film of P-6m2 NbN(10-10) on Pm-3m UO3(100) by r2SCAN+rVV10 -> shortest nearest-neighbor distance across the interface 1.84 Å, interface dipole potential 0.25 eV
SnIn2Cu2Sb in R3m, rhombohedral, in the Au2In2SnSb lattice by MACE-MPA-0 (machine-learned potential) -> B0 30 GPa